r2SCAN+rVV10 predicts that Ba₂PtSe (P4/mmm, no. 123) has a 11 component of the elastic stiffness tensor in Voigt notation of 67.7 GPa, a 12 component of the elastic stiffness tensor in Voigt notation of 41.4 GPa, a 13 component of the elastic stiffness tensor in Voigt notation of 14.0 GPa, a 33 component of the elastic stiffness tensor in Voigt notation of 94.7 GPa, a 44 component of the elastic stiffness tensor in Voigt notation of 14.6 GPa and a 66 component of the elastic stiffness tensor in Voigt notation of 39.6 GPa. r2SCAN meta-GGA predicts that Hf₄InRh (P4/mmm, no. 123) has a 11 component of the elastic stiffness tensor in Voigt notation of 211 GPa, a 12 component of the elastic stiffness tensor in Voigt notation of 84.0 GPa, a 13 component of the elastic stiffness tensor in Voigt notation of 110 GPa, a 33 component of the elastic stiffness tensor in Voigt notation of 133 GPa, a 44 component of the elastic stiffness tensor in Voigt notation of 80.1 GPa and a 66 component of the elastic stiffness tensor in Voigt notation of 63.7 GPa. r2SCAN meta-GGA predicts that CuGdO₃ (R3̄c, no. 167) has a 11 component of the elastic stiffness tensor in Voigt notation of 299 GPa, a 12 component of the elastic stiffness tensor in Voigt notation of 165 GPa, a 13 component of the elastic stiffness tensor in Voigt notation of 136 GPa, a 33 component of the elastic stiffness tensor in Voigt notation of 233 GPa, a 44 component of the elastic stiffness tensor in Voigt notation of 101 GPa and a 14 component of the elastic stiffness tensor in Voigt notation of -16.9 GPa. r2SCAN+rVV10 gives Ca2In3Bi3 (Pmmm) a 11 component of the elastic stiffness tensor in Voigt notation of 63.5 GPa, a 12 component of the elastic stiffness tensor in Voigt notation of 36.1 GPa, a 13 component of the elastic stiffness tensor in Voigt notation of 39.4 GPa, a 22 component of the elastic stiffness tensor in Voigt notation of 51.7 GPa, a 23 component of the elastic stiffness tensor in Voigt notation of 39.3 GPa and a 33 component of the elastic stiffness tensor in Voigt notation of 51.9 GPa. r2SCAN meta-GGA gives Co₂Ir₃ (R3̄m, no. 166) a 11 component of the elastic stiffness tensor in Voigt notation of 608 GPa, a 12 component of the elastic stiffness tensor in Voigt notation of 180 GPa, a 13 component of the elastic stiffness tensor in Voigt notation of 142 GPa, a 33 component of the elastic stiffness tensor in Voigt notation of 555 GPa, a 44 component of the elastic stiffness tensor in Voigt notation of 136 GPa and a 14 component of the elastic stiffness tensor in Voigt notation of -40.1 GPa. r2SCAN meta-GGA predicts that Al₂NiPd₆ (Fmmm, no. 69) has a 44 component of the elastic stiffness tensor in Voigt notation of 86.4 GPa, a 55 component of the elastic stiffness tensor in Voigt notation of 60.2 GPa and a 66 component of the elastic stiffness tensor in Voigt notation of 93.8 GPa. r2SCAN meta-GGA gives BiIrO₆Zr (P3̄1c, no. 163) a 11 component of the elastic stiffness tensor in Voigt notation of 241 GPa, a 12 component of the elastic stiffness tensor in Voigt notation of 120 GPa, a 13 component of the elastic stiffness tensor in Voigt notation of 108 GPa, a 33 component of the elastic stiffness tensor in Voigt notation of 147 GPa, a 44 component of the elastic stiffness tensor in Voigt notation of 67.8 GPa and a 15 component of the elastic stiffness tensor in Voigt notation of 12.3 GPa. r2SCAN meta-GGA gives orthorhombic perovskite barium hafnium sulfide a 44 component of the elastic stiffness tensor in Voigt notation of 39.3 GPa, a 55 component of the elastic stiffness tensor in Voigt notation of 45.6 GPa and a 66 component of the elastic stiffness tensor in Voigt notation of 40.9 GPa. r2SCAN meta-GGA predicts that Cu₃GaZn₂ (Cmmm, no. 65) has a 11 component of the elastic stiffness tensor in Voigt notation of 228 GPa, a 12 component of the elastic stiffness tensor in Voigt notation of 43.2 GPa, a 13 component of the elastic stiffness tensor in Voigt notation of 131 GPa, a 22 component of the elastic stiffness tensor in Voigt notation of 227 GPa, a 23 component of the elastic stiffness tensor in Voigt notation of 130 GPa and a 33 component of the elastic stiffness tensor in Voigt notation of 135 GPa. r2SCAN meta-GGA predicts that K2LiVO4 (C2/m) has a 11 component of the elastic stiffness tensor in Voigt notation of 48.7 GPa, a 12 component of the elastic stiffness tensor in Voigt notation of 39.9 GPa, a 13 component of the elastic stiffness tensor in Voigt notation of 23.9 GPa, a 22 component of the elastic stiffness tensor in Voigt notation of 73.6 GPa, a 23 component of the elastic stiffness tensor in Voigt notation of 20.4 GPa and a 33 component of the elastic stiffness tensor in Voigt notation of 81.7 GPa. r2SCAN+U gives CsMoO₈P₂ (P2₁/c, no. 14) a 44 component of the elastic stiffness tensor in Voigt notation of 27.0 GPa, a 55 component of the elastic stiffness tensor in Voigt notation of 27.2 GPa, a 66 component of the elastic stiffness tensor in Voigt notation of 24.6 GPa, a 15 component of the elastic stiffness tensor in Voigt notation of 0.7 GPa, a 25 component of the elastic stiffness tensor in Voigt notation of 1.9 GPa and a 35 component of the elastic stiffness tensor in Voigt notation of -1.1 GPa. r2SCAN+rVV10 gives Ba₂Li₂Se₅Th (C2/m, no. 12) a 46 component of the elastic stiffness tensor in Voigt notation of 4.8 GPa.